First-principles data

r2SCAN+rVV10 gives C11H10O5 (P21) a computed band gap of 3.43 eV.
r²SCAN gives CrNiTa (Amm2) a states at the Fermi level per eV per atom of its element (Ta 5d) of 0.95, a states at the Fermi level per eV per atom of its element (Cr 3d) of 0.80 and a states at the Fermi level per eV per atom of its element (Ni 3d) of 0.70.
rMS-RPBEl predicts that N2SiZn (R-3m) has a volume of 8.7 Å³/atom.
optB88-vdW gives TiCu2 (P6/mmm) (on the lattice of TiAg2) a density of states within about 0.2 eV of the Fermi level of 1.031 states/eV per atom and a mean Fermi velocity of 3.123 10⁵ m/s.
r²SCAN gives Ba4Zn (Pm-3m) an interband ε2 (0.5 eV) of 44, an interband ε2 (0.75 eV) of 32, an interband ε2 (1 eV) of 27, an interband ε2 (1.25 eV) of 18, an interband ε2 (1.5 eV) of 10 and an interband ε2 (2 eV) of 7.1.
r²SCAN gives Ni4RhTa (F-43m) an elastic constant (C11) of 419 GPa, an elastic constant (C12) of 171 GPa and an elastic constant (C44) of 133 GPa.
r²SCAN predicts that Ba2O8Pt3 (C2/m) has a formation energy of -1.45 eV/atom.
r2SCAN+rVV10 predicts that C8H5F3N2 (P32) has a distance to the next valence band of 0.00 eV.
r²SCAN gives the (Zn_In + V_In) complex in bixbyite In2O3 (remark: the host may rearrange around Zn_In–v_In(+2); the host may rearrange around Zn_In–v_In(+1)) a transition level above valence band (+2/+1) of -0.16 eV.
r²SCAN predicts that Ag2F12Hf3O (R-3m) has an electron mass (in the ab plane) of 0.81 m_e and an electron mass (along c) of 0.71 m_e.
r²SCAN gives perovskite NaO3Os (absolute temperature 600 K) a cubic forces at classical thermal displacements percent of harmonic of 25, a four phonon percent of heat carrying phonons scattering of 12 and a tunnelling percent of conductivity of 15.
r2SCAN+rVV10 shifted to the HSE06 gap gives C16H19BrFeO3 (P21) a refractive index at 589 nm (at 25° from c) of 1.68, a refractive index at 589 nm (at 28° from a) of 1.72 and a refractive index at 589 nm (along b) of 1.74.